{"formula": "stannite Cu₂CdGeTe₄", "case": "+1.6% uniaxial strain along [001]", "xc": "DFT (PBEsol)", "lowest ω_opt(Γ) (< 0 if imaginary) [cm⁻¹]": 42.42}
{"formula": "KHoS₂(0001)/InSiTe₃(0001) stack", "xc": "r2SCAN+rVV10 with HSE06 band edges", "remark": "4f levels left out", "valence-band edge of KHoS₂ above that of InSiTe₃ [eV]": 0.45, "conduction-band edge of KHoS₂ above that of InSiTe₃ [eV]": 2.76}
{"formula": "Y₂Fe₃Al", "sg": "No. 166", "xc": "DFT (r2SCAN)", "logarithmic derivative of the magnetic moment with respect to volume": 0.85, "bulk modulus −V(∂P/∂V) [GPa]": 84.4}
{"formula": "Sc2Zn", "sg": "Cmcm", "xc": "DFT (r2SCAN)", "absorption cross section per unit volume of a small sphere in water from 400 to 700 nm [μm²/μm³]": 19, "absorption cross section per unit volume of a small sphere in water from 700 to 1350 nm [μm²/μm³]": 6.7}
{"formula": "HfSiO4", "sg": "I41/amd", "case": "Cl on O's site", "xc": "r2SCAN with HSE06 band edges", "no-phonon line energy for hole trapping by the defect in charge state -1 [eV]": 4.76, "relaxation energy for hole capture in charge state -1 [eV]": 1.69, "mean phonon energy Eph for capture of a hole by the -1 charge state [meV]": 82, "lower limit of the Huang-Rhys parameter for hole capture at q = -1": 20.5, "classical hole capture barrier from the configuration coordinate diagram (initial charge -1) [eV]": 1.40, "luminescence peak if a centre of charge -1 captures a hole radiatively [eV]": 3.07}
{"formula": "MgPtCuIn", "sg": "F-43m", "case": "(110) surface, 4.5 Å film", "xc": "DFT-LDA", "remark": "doubtful: it includes the strain energy of another functional's geometry", "surface energy [J/m²]": 1.34}
{"formula": "C₁₂H₃₆AgBiI₁₂N₄", "sg": "No. 2", "xc": "r2SCAN+rVV10", "EFG Vzz (Ag) [×10²¹ V/m²]": -15.6, "EFG asymmetry parameter η at the Ag site": 0.11, "EFG Vzz (Bi) [×10²¹ V/m²]": -1.62, "EFG asymmetry parameter η at the Bi site": 0.82, "Bi quadrupolar coupling magnitude [MHz]": 16.6, "frequency of the uppermost Bi NQR line [MHz]": 2.60}
{"formula": "CuFeGaGeO₆", "sg": "No. 8", "xc": "r2SCAN+U+rVV10", "G [GPa]": 63, "Young's modulus E [GPa]": 166}